First-principles data

Calculations on AgYS2 in No. 166 with PBEsol yield a unit cell volume (hexagonal axes, 12 atoms) of 243.8 Å³.
With PET-OMAD-S (machine-learned potential), we obtain for La2Au3AlSn4 in No. 115 a cell volume V (10 atoms) of 237.8 Å³.
With HSE06, we obtain for SrCd3O4 in No. 65 a cell volume (16 atoms) of 222.6 Å³.
Calculations on InAl3P3As in P3m1 with MACE-MPA-0 (machine-learned potential) yield a unit cell volume of 182.2 Å³, a number of formula units Z of 1 and a volume per atom of 22.77 Å³.
With PBEsol, we obtain for Cd3HgSe4 in No. 215 a cell volume V of 226.2 Å³ and a number of formula units Z of 1.
With r2SCAN, we obtain for Ti4TaC4 in I4/m a unit cell volume of 205.9 Å³, a number of atoms in the cell of 18 and a volume per atom of 11.44 Å³.
Calculations on BaSr2NiO4 in No. 15 with r2SCAN yield a unit-cell volume of 526.7 Å³ and a number of formula units Z of 4.
With r2SCAN+D3(BJ), we obtain for Hf2TaSe6 in R-3 a volume of the conventional unit cell (hexagonal axes, 27 atoms) of 646.4 Å³.